{"formula": "NbNi3Zn2", "sg": "#123", "xc": "r2SCAN meta-GGA", "field gradient Vzz (Nb) [×10²¹ V/m²]": -3.35, "field gradient's asymmetry (Nb)": 0.00, "quadrupole coupling size (Nb) [MHz]": 25.9, "highest NQR line (Nb) [MHz]": 4.32, "field gradient Vzz (Zn) [×10²¹ V/m²]": -0.23, "field gradient's asymmetry (Zn)": 0.00}
{"formula": "YCo2B2", "sg": "I4/mmm", "xc": "r2SCAN meta-GGA", "density [g/cm³]": 6.46, "energy above competing phases [meV/atom]": -48, "cohesive energy [eV/atom]": 5.72, "states at Fermi level [per eV per atom]": 0.30}
{"formula": "C2Sr-II", "observed": "C2Sr (I4/mmm): density 3.26 g/cm³ (X-ray density)", "xc": "r2SCAN meta-GGA", "density [g/cm³]": 3.21, "energy above competing phases [meV/atom]": 7, "cohesive energy [eV/atom]": 5.82}
{"formula": "Ag2AuBr6Pd", "sg": "#1", "xc": "r²SCAN+rVV10", "sizes of spin moments (with spin-orbit coupling, Au) [μB]": 0.32}
{"formula": "Ca2CuGe3", "sg": "#191", "xc": "r2SCAN meta-GGA", "bulk modulus [GPa]": 63}
{"formula": "Ag14PdPt", "sg": "#38", "xc": "r2SCAN meta-GGA", "plasma frequency [eV]": 6.68, "rms Fermi velocity [×10⁵ m/s]": 10.2, "resistivity times mean free path [×10⁻¹⁶ Ω m²]": 11.8, "lowest plasma frequency [eV]": 6.31, "highest plasma frequency [eV]": 6.92, "resistivity times mean free path along best axis [×10⁻¹⁶ Ω m²]": 11.5}
{"formula": "InSc2Zn2", "sg": "#65", "xc": "r2SCAN meta-GGA", "reflectance (450 nm) [%]": 42, "reflectance (550 nm) [%]": 46, "reflectance (633 nm) [%]": 50, "reflectance (650 nm) [%]": 50}
{"formula": "lithium(110) [Im-3m]/titanium(III) oxide (11-20) [R-3c] stack, fit 4", "xc": "r²SCAN+rVV10", "work of separation [J/m²]": 1.48, "shortest distance across [Å]": 1.81, "contact potential [eV]": -0.404}
{"formula": "BaSO3", "sg": "Pm", "xc": "r2SCAN meta-GGA", "remark": "signs depend on the cell's orientation", "ions' part of the Pockels coefficient (r11) [pm/V]": 1.12, "ions' part of the Pockels coefficient (r62) [pm/V]": -1.03, "ions' part of the Pockels coefficient (r31) [pm/V]": 0.86, "ions' part of the Pockels coefficient (r53) [pm/V]": 0.76, "ions' part of the Pockels coefficient (r21) [pm/V]": -0.55, "ions' part of the Pockels coefficient (r13) [pm/V]": -0.30}
{"formula": "K2O7Se2", "sg": "#15", "xc": "r2SCAN meta-GGA", "mean Bader basin volume (K) [Å³]": 19.6, "mean Bader basin volume (Se) [Å³]": 8.8, "mean Bader basin volume (O) [Å³]": 17.6}
{"formula": "CuLa2Mg", "sg": "#123", "xc": "r2SCAN meta-GGA", "mean Bader basin volume (La) [Å³]": 28.0, "mean Bader basin volume (Mg) [Å³]": 29.1, "mean Bader basin volume (Cu) [Å³]": 25.8}
{"formula": "As3GeSc4", "sg": "#221", "xc": "r2SCAN meta-GGA", "plasma frequency [eV]": 3.57, "rms Fermi velocity [×10⁵ m/s]": 6.35, "resistivity times mean free path [×10⁻¹⁶ Ω m²]": 25.1}
{"formula": "KScC2O6", "sg": "R-3", "xc": "r2SCAN meta-GGA", "volume [Å³/atom]": 12.8}
{"formula": "BeCN2", "sg": "#119", "case": "N-site O (O_N), in equilibrium with the competing phases the host would decompose into", "xc": "r²SCAN with HSE06 band edges", "formation energy with Fermi level in mid gap [eV]": 2.93}
{"formula": "Ca3Ga4O9", "sg": "Cmm2", "xc": "r2SCAN meta-GGA", "strongest Raman line [cm-1]": 701, "strongest Raman line percent of area": 6, "strongest Raman line efficiency [×10⁻⁹ per cm per sr]": 13, "total Raman efficiency [×10⁻⁹ per cm per sr]": 220, "mean electronic permittivity": 3.28}
{"formula": "Ni5Ga3 contact on diamond(110)", "xc": "r²SCAN with HSE06 band edges", "remark": "this method failed its lab check", "electron barrier [eV]": 4.17, "hole barrier [eV]": 1.12}